First-principles data

1. TiCoGa5 in P4/mmm, #123: r2SCAN superconducting critical temperature T_c at μ* = 0.10 0.88 K, superconducting critical temperature T_c at μ* = 0.16 0.13 K